First-principles data

When AlNaP2S6 (Fdd2, No. 43) is calculated with r²SCAN, the low-frequency dielectric constant is 7.
We ran r2SCAN and PBEsol+U on V3GaCoSe8 (R3m, No. 160) and found that its low-frequency dielectric constant is 19.
We ran r²SCAN on YLiS2 (I4_1/amd, No. 141) (under biaxial strain of +0.8% in the (001) plane) and found that its low-frequency dielectric constant is 22.
When pyrite-type CdSe2 (Pa-3, No. 205) is calculated with r2SCAN and r2SCAN+rVV10, the low-frequency dielectric constant is 16.
We ran r2SCAN and r2SCAN+rVV10 on ordered GeTe0.875Se0.125 (R3m, No. 160) and found that its low-frequency dielectric constant is 80.
When BaSiS3 (C2/c, No. 15) is calculated with r2SCAN and r2SCAN+rVV10, the low-frequency dielectric constant is 8.
When AgLaSrTeSe2 (Cmcm, No. 63) is calculated with r2SCAN and r2SCAN+rVV10, the low-frequency dielectric constant is 14.
As measured, unstrained ZnGeP2 (chalcopyrite, I-42d) has a static permittivity of 11.48. We ran r2SCAN+D3(BJ) on chalcopyrite zinc germanium phosphide (sheared by +3.38% between the [100] and [001] axes) and found that its low-frequency dielectric constant is 12.
We ran r²SCAN on Zn4P2IBr (I-4) and found that its low-frequency dielectric constant is 15.
We ran r2SCANh on strontium cyanamide (SrCN2) (I4/mcm, No. 140) and found that its low-frequency dielectric constant is 10.
When AuRb2Br (R-3m, No. 166) is calculated with GAM, the low-frequency dielectric constant is 6.
When Ga2Al3P3Sb2 (Imm2) is calculated with PBEsol (remark: doubtful), the low-frequency dielectric constant is 13.
When ordered Sr0.5Ba0.5TiN2 (P4mm, No. 99) is calculated with PBEsol (remark: doubtful), the low-frequency dielectric constant is 35.
In experiments on ZnTa2O6 (Pbcn), the static permittivity is 38 (ceramic, 298 K). We ran r2SCANh on orthorhombic zinc tantalate and found that its low-frequency dielectric constant is 38.
We ran r²SCAN on CsRbOsO2F4 (Cm) and found that its low-frequency dielectric constant is 8.
When ordered KBaAs0.5P0.5 (P-4m2, No. 115) is calculated with r2SCAN+D3(BJ), the low-frequency dielectric constant is 10.